First-principles data

DFT-HSE06 gives BeTl₂SiTe₄ (space group No. 121) a unit cell volume (16 atoms) of 481.2 Å³.